Computed values

* orthorhombic Ga$_3$RhRu$_2$ (Cmmm, no. 65): r2SCAN meta-GGA (remark: metallic, and in good metals electrons carry most of the heat) bulk over shear modulus 2.13, longitudinal sound speed 5.85 km/s, transverse sound speed 3.14 km/s, mean sound speed 3.51 km/s, Debye temperature 439 K, minimum lattice thermal conductivity 1.2 W/(m K)
* hexagonal InPd$_2$Sr (P6$_3$/mmc, no. 194): r2SCAN meta-GGA (remark: metallic, and in good metals electrons carry most of the heat) bulk over shear modulus 1.95, longitudinal sound speed 3.39 km/s, transverse sound speed 1.87 km/s, mean sound speed 2.09 km/s, Debye temperature 216 K, minimum lattice thermal conductivity 0.48 W/(m K)
* rhombohedral BiCaO$_3$ (R3, no. 146): r2SCAN meta-GGA bulk over shear modulus 2.19, longitudinal sound speed 5.02 km/s, transverse sound speed 2.67 km/s, mean sound speed 2.99 km/s, Debye temperature 362 K, minimum lattice thermal conductivity 0.95 W/(m K)
* MnRuAs (P-62m): r2SCAN meta-GGA (remark: metallic, and in good metals electrons carry most of the heat) bulk over shear modulus 2.31, longitudinal sound speed 5.59 km/s, transverse sound speed 2.93 km/s, mean sound speed 3.28 km/s, Debye temperature 398 K, minimum lattice thermal conductivity 1.1 W/(m K)